Simulation summary

TaVPd2Si4 (P4/mmm) by DFT (LDA) -> volume per atom 13.4 Å³ per atom